First-principles data

Crystal & Symmetry & Case & Theory & Tensile surface stress averaged over directions [N/m] \\
\hline
Sc$_{3}$CuO(101) surface & P4/mbm & Sc-terminated, with ScCuO beneath & r2SCAN & 2.0 \\
LiPrGe$_{2}$(001) surface & Pnma & Ge-terminated, with Li beneath & r2SCAN & -0.1 \\
GdRu2Ge2 & I4/mmm & (101) surface, ending in half a plane of Gd over Ru & r2SCAN & 0.4 \\